At the PET-OMat-S+D3(BJ) (machine-learned potential) level, perovskite rubidium trifluoromanganate (Pm-3m) shows a volume of the conventional unit cell of 78.60 Å³ and a number of formula units Z of 1.

According to DFT-r2SCAN, CaMg2CdSe4 (I4/mmm) has a volume of the unit cell of 364.4 Å³, a number of formula units Z of 2 and a volume per atom of 22.77 Å³.

According to DFT-PBEsol, Y2C3N6 (C2/m) has a volume of the unit cell of 274.6 Å³ and a number of formula units Z of 2.

According to DFT-PBEsol, ZrPdSb (Pnma) has a unit cell volume of 230.4 Å³ and a number of atoms in the cell of 12.

At the r2SCAN+D4 level, beryllium hexaaluminate (P21/c) shows a volume of the unit cell (136 atoms) of 1170 Å³.

According to rev-vdW-DF2, matlockite-type lead bromide fluoride has a conventional cell volume (Z = 2) of 133.9 Å³ and a volume per atom of 22.32 Å³.

At the mBEEF level, Pt3Ga (R-3m) shows a cell volume (hexagonal axes) of 172.2 Å³ and a number of atoms in the cell of 12.

At the DFT-r2SCAN level, CaLaSi (P63/mmc) shows a unit cell volume of 161.6 Å³, a number of formula units Z of 2 and a volume per atom of 26.94 Å³.